Calculated properties

r2SCAN run on Sr2MgPt4Ge3 (space group P-4m2) finished: quadrupole coupling size (Mg) = 3.32 MHz, highest NQR line (Mg) = 0.997 MHz
HSE06 run on W3Se4S2 (space group P-6m2), vacancy on the sulfur sublattice (remark: further charges may be stable; The perfect crystal gains by a distortion that a defect or a carrier set off in another calculation, so it is probably unstable at 0 K, and these numbers are for the undistorted form) finished: transition level above valence band (0/-1) = 0.94 eV, transition level below conduction band (0/-1) = 0.13 eV
rev-vdW-DF2 run on InSe (space group Cmcm) finished: volume = 30.1 Å³ per atom
r2SCAN+rVV10 run on C32H16F12N6O4S8Zn (space group P-1) finished: mean Bader basin volume (F) = 15.2 Å³
r2SCAN run on Nb4AuC2As (space group P-6m2) finished: states at Fermi level with spin-orbit coupling = 0.35 per eV per atom
r2SCAN+rVV10 shifted to the HSE06 gap run on Tl3Y2ScS6 (space group C2/m) finished: computed onset above band gap = 1.17 eV, onset of direct absorption at 10 per μm = 3.39 eV, direct absorption at 589 nm = 0.00 per μm, efficiency of an ideal solar cell 0.5 μm thick by direct absorption = 3.8 %
r2SCAN+DMFT on the frontier bands at 600 K, paramagnetic run on VO2(M1), bands: r2scan, kelvin: 600 finished: gap of the paramagnet by DMFT on the frontier bands = 1.3 eV, lasting local moment by DMFT on the frontier bands = 1 μB; vs measured: VO2 (monoclinic, P21/c): band gap 0.7 eV (low-temperature semiconducting phase)
r2SCAN run on Zr3Ni4Si4 (space group Immm) (remark: metallic, and in good metals electrons carry most of the heat) finished: bulk over shear modulus = 1.54, longitudinal sound speed = 7.13 km/s, transverse sound speed = 4.20 km/s, mean sound speed = 4.66 km/s, Debye temperature = 573 K, minimum lattice thermal conductivity = 1.5 W/(m K)
r2SCAN run on YSc3Pt2 (space group Pmc21) finished: bulk modulus = 93 GPa
r2SCAN+U run on LiFeWO4Cl (space group P21/m) finished: nearest neighbours (W–O) = 1.75 Å, nearest neighbours (Fe–O) = 2.02 Å, nearest neighbours (Li–O) = 2.08 Å, nearest neighbours (Fe–Cl) = 2.51 Å
r2SCAN run on BaZn2Si2O7 (space group Cmcm) finished: elastic constant (C11) = 181 GPa, elastic constant (C12) = 81.3 GPa, elastic constant (C13) = 93.6 GPa, elastic constant (C22) = 92.2 GPa, elastic constant (C23) = 83.2 GPa, elastic constant (C33) = 142 GPa
r2SCAN run on ordered KHg0.5Cd0.5F3 (space group P21/c) finished: computed band gap = 2.61 eV
HSE06 run on C10H10Cl2CuN2 (space group P21/c) finished: sizes of the largest moments within atomic spheres (Cu) = 0.69 μB
r2SCAN run on PuIr2Si2 (space group P4/nmm) finished: largest spin moment within a sphere = 4.75 μB
r2SCAN+rVV10 with HSE06 band edges run on ZrOTe (space group P4/nmm), oxygen antisite on the tellurium site, growth conditions most conducive to defect formation finished: formation energy with Fermi level at valence band top (charge 0) = 1.89 eV
r2SCAN run on AgPt(SO4)2 (space group C2/m) finished: electrons per atom (filled shells, O 2p) = 4.8, band centre from the valence band top (filled shells, O 2p) = -4.46 eV
r2SCAN run on MoWIrNi (space group Fmmm) finished: density of states within about 0.4 eV of the Fermi level = 0.683 states/eV per atom, highest zone-centre vibration of the computed cell = 244.0 cm⁻¹, energy of mixing from Mo2IrNi and W2IrNi in the Pmmm structure = -2.479 meV/atom
MACE-MPA-0 (machine-learned potential) run on PdCoSn6 (space group R-3) finished: volume = 23.9 Å³ per atom
r2SCAN+rVV10 run on Ba2Zn2Bi2O (space group P63/mmc) finished: electrons per atom (filled shells, Ba 5p) = 5.9, band centre from the valence band top (filled shells, Ba 5p) = -13.52 eV, electrons per atom (filled shells, Zn 3d) = 10, band centre from the valence band top (filled shells, Zn 3d) = -7.34 eV, electrons per atom (filled shells, Bi 6s) = 1.8, band centre from the valence band top (filled shells, Bi 6s) = -10.74 eV
r2SCAN+rVV10 run on Na3AsSe4 (space group I-43m) finished: volume = 24.3 Å³ per atom
r2SCAN run on Tm2MgGe2 (space group P4/mbm) finished: states at the Fermi level per eV per atom of its element (Tm 5d) = 0.41, states at the Fermi level per eV per atom of its element (Ge 4s) = 0.003, states at the Fermi level per eV per atom of its element (Ge 4p) = 0.13
PBEsol run on BaSiTe3 (space group P-1) finished: lowest optical phonon at the zone centre (negative if imaginary) = 29.58 cm⁻¹
r2SCAN+U shifted to the HSE06 gap run on CoCr2GeO6 (space group R3) finished: refractive index at long wavelengths = 2.14, electronic permittivity = 4.57, refractive index at 589 nm = 2.20, birefringence at long wavelengths = 0.001, birefringence at 589 nm = 0.004, Abbe number = 25
r2SCAN+D3(BJ)-ATM run on Cd2SiO4 (space group I-42m) finished: lowest optical phonon at the zone centre (negative if imaginary) = 94.69 cm⁻¹, mean electronic relative permittivity = 3.135, long-wavelength refractive index (mean over directions) = 1.770, birefringence (extraordinary less ordinary index) = -0.042; vs measured: Cd2SiO4 (Fddd): size of the birefringence 0.014 (at 589 nm)